With r2SCAN+D3(BJ)-ATM, we obtain for SrPdBi₂O₆ [R3] a unit cell volume (hexagonal axes) of 444.4 Å³, a number of atoms in the cell of 30 and a volume per atom of 14.81 Å³.
Calculations on NaCl-type hafnium carbide with WC yield a unit cell volume of 98.24 Å³ and a number of atoms in the cell of 8.
With r2SCAN+D3(BJ), we obtain for SnS₂O₆ [P-3m1] a unit cell volume of 128.8 Å³ and a number of formula units Z of 1.
Calculations on Y₄InTe₃ [Pm-3m] with r2SCAN+rVV10 yield a unit cell volume of 233.2 Å³ and a number of formula units Z of 1.
With vdW-DF3-opt1, we obtain for InGaNAs [Pmc2₁] a unit cell volume of 149.9 Å³, a number of atoms in the cell of 8 and a volume per atom of 18.74 Å³.
With PET-OMAD-S (machine-learned potential), we obtain for Te₂MoO₉ [P-3m1] a unit cell volume of 173.2 Å³ and a number of formula units Z of 1.
With r2SCAN+rVV10, we obtain for ordered PbSe₀.₅Te₀.₅ [P2₁/m] a unit cell volume of 505.4 Å³ and a number of atoms in the cell of 16.
With DFT-PBE, we obtain for NaBiO2 [R-3m] a unit cell volume (hexagonal axes) of 187.2 Å³, a number of atoms in the cell of 12 and a volume per atom of 15.60 Å³.
Calculations on TaW3Mo4 [Pmmm] with hybrid DFT (HSE06) yield a unit cell volume (Z = 1) of 126.7 Å³ and a volume per atom of 15.84 Å³.
Calculations on CaY₂SnO₆ [R3] with DFT-PBEsol yield a unit cell volume (hexagonal axes) of 412.0 Å³ and a number of formula units Z of 3.
With DFT-PBEsol, we obtain for Ba₂SrWO₆ [P2₁/c] a unit cell volume (Z = 2) of 310.8 Å³.
Calculations on Pb₂GeBr₆ [P-31m] with rVV10 yield a unit cell volume (9 atoms) of 303.9 Å³.
With r2SCAN+rVV10, we obtain for Rb₂PtTe₂ [Immm] a unit cell volume (10 atoms) of 344.6 Å³ and a volume per atom of 34.46 Å³.
With rVV10, we obtain for Hf₃SnTe₄ [I4mm] a unit cell volume (16 atoms) of 438.9 Å³.
With hybrid DFT (HSE06), we obtain for Ta₃Ru [Cmcm] a unit cell volume of 266.4 Å³ and a number of formula units Z of 4.
Calculations on Y₈Co₃CuS₄ [Cm] with MACE-MPA-0 (machine-learned potential) yield a unit cell volume of 680.0 Å³ and a number of atoms in the cell of 32.